Computed values

| formula | symmetry | case | functional | RPBE band gap [eV] | measured |
|---|---|---|---|---|---|
| C49 HfSi2 | Cmcm | compare: mixture | RPBE | 0.00 | band gap 0 eV (metallic, no gap) |